RuAsP (Pmn21) | r²SCAN | average atomic basin volume of ruthenium from Bader analysis 14.8 Å3 | average atomic basin volume of arsenic from Bader analysis 16.9 Å3 | average atomic basin volume of phosphorus from Bader analysis 15.3 Å3
tetragonal Ni<sub>4</sub>RhPt<sub>4</sub> (I4/mmm) | r²SCAN | average atomic basin volume of nickel from Bader analysis 10.2 Å3 | average atomic basin volume of rhodium from Bader analysis 13.9 Å3 | average atomic basin volume of platinum from Bader analysis 16.2 Å3
orthorhombic Rb<sub>2</sub>PdWS<sub>4</sub> (Fddd) | r2SCAN+rVV10 | average atomic basin volume of rubidium from Bader analysis 28.4 Å3 | average atomic basin volume of palladium from Bader analysis 21.0 Å3 | average atomic basin volume of tungsten from Bader analysis 14.9 Å3 | average atomic basin volume of sulfur from Bader analysis 31.0 Å3
monoclinic LiGeVO<sub>5</sub> (P2<sub>1</sub>/m) | r²SCAN | average atomic basin volume of lithium from Bader analysis 3.0 Å3 | average atomic basin volume of germanium from Bader analysis 7.7 Å3 | average atomic basin volume of vanadium from Bader analysis 7.0 Å3 | average atomic basin volume of oxygen from Bader analysis 15.6 Å3
orthorhombic CsNaPbO<sub>3</sub> (Cmcm) | r²SCAN | average atomic basin volume of cesium from Bader analysis 33.6 Å3 | average atomic basin volume of sodium from Bader analysis 8.7 Å3 | average atomic basin volume of lead from Bader analysis 16.0 Å3 | average atomic basin volume of oxygen from Bader analysis 17.4 Å3
orthorhombic SrPd<sub>2</sub>Sn<sub>4</sub> (Pnma) | r²SCAN | average atomic basin volume of strontium from Bader analysis 18.6 Å3 | average atomic basin volume of palladium from Bader analysis 22.3 Å3 | average atomic basin volume of tin from Bader analysis 24.8 Å3
C8H16Cl2S2Se (C2/c) | r2SCAN+rVV10 | average atomic basin volume of carbon from Bader analysis 8.9 Å3 | average atomic basin volume of hydrogen from Bader analysis 6.1 Å3 | average atomic basin volume of selenium from Bader analysis 24.3 Å3 | average atomic basin volume of sulfur from Bader analysis 21.7 Å3 | average atomic basin volume of chlorine from Bader analysis 29.8 Å3
monoclinic Y<sub>6</sub>MgAl<sub>3</sub> (P2<sub>1</sub>/m) | r²SCAN | average atomic basin volume of yttrium from Bader analysis 21.0 Å3 | average atomic basin volume of magnesium from Bader analysis 28.9 Å3 | average atomic basin volume of aluminum from Bader analysis 35.3 Å3
KCeCuTe3 (Cmcm) | r2SCAN+rVV10 | average atomic basin volume of potassium from Bader analysis 21.9 Å3 | average atomic basin volume of cerium from Bader analysis 20.7 Å3 | average atomic basin volume of copper from Bader analysis 16.5 Å3 | average atomic basin volume of tellurium from Bader analysis 43.7 Å3
YSc2RhIn3Ge2 (Amm2) | r²SCAN | average atomic basin volume of yttrium from Bader analysis 16.1 Å3 | average atomic basin volume of scandium from Bader analysis 12.8 Å3 | average atomic basin volume of rhodium from Bader analysis 23.0 Å3 | average atomic basin volume of indium from Bader analysis 21.6 Å3 | average atomic basin volume of germanium from Bader analysis 27.7 Å3
tetragonal YPdBC (P4/nmm) | r²SCAN | average atomic basin volume of yttrium from Bader analysis 13.9 Å3 | average atomic basin volume of palladium from Bader analysis 16.4 Å3 | average atomic basin volume of boron from Bader analysis 5.8 Å3 | average atomic basin volume of carbon from Bader analysis 18.1 Å3
CuGaF6 (R-3) | r²SCAN | average atomic basin volume of copper from Bader analysis 6.9 Å3 | average atomic basin volume of gallium from Bader analysis 6.4 Å3 | average atomic basin volume of fluorine from Bader analysis 12.6 Å3
monoclinic InBr<sub>3</sub> (C2/m) | r2SCAN+rVV10 | average atomic basin volume of indium from Bader analysis 15.1 Å3 | average atomic basin volume of bromine from Bader analysis 36.1 Å3
tetragonal La<sub>4</sub>Zn<sub>3</sub>Sb<sub>8</sub> (I-42m) | r2SCAN+rVV10 | average atomic basin volume of lanthanum from Bader analysis 23.3 Å3 | average atomic basin volume of zinc from Bader analysis 16.6 Å3 | average atomic basin volume of antimony from Bader analysis 33.3 Å3
cubic LiRa<sub>2</sub>AtO<sub>6</sub> (Fm-3m) | r²SCAN | average atomic basin volume of lithium from Bader analysis 3.5 Å3 | average atomic basin volume of radium from Bader analysis 25.5 Å3 | average atomic basin volume of astatine from Bader analysis 10.9 Å3 | average atomic basin volume of oxygen from Bader analysis 14.7 Å3
rhombohedral ordered Cs<sub>0.5</sub>Na<sub>0.5</sub>HgBr<sub>3</sub> (R-3) | r2SCAN+rVV10 | average atomic basin volume of cesium from Bader analysis 38.9 Å3 | average atomic basin volume of sodium from Bader analysis 9.3 Å3 | average atomic basin volume of mercury from Bader analysis 21.0 Å3 | average atomic basin volume of bromine from Bader analysis 38.0 Å3